Computed values

Co1 Ir1 Os4 Si2 (P-4m2) by PET-OMat-S (machine-learned potential) -> lowest optical-branch frequency at the BZ center (negative for an imaginary mode) 77.99 1/cm
C1 Pb1 Si6 (P3m1) by r2SCAN meta-GGA -> lowest optical-branch frequency at the BZ center (negative for an imaginary mode) 37.17 1/cm
Ti3Ge (Cmcm) by GGA-PBEsol -> lowest optical-branch frequency at the BZ center (negative for an imaginary mode) 133.3 1/cm, electron-phonon coupling strength λ 0.413, electronic mean free path ℓ at room temperature 3.045 nm
Al1 In3 N1 Sb3 (Amm2) by HISS -> lowest optical-branch frequency at the BZ center (negative for an imaginary mode) 42.23 1/cm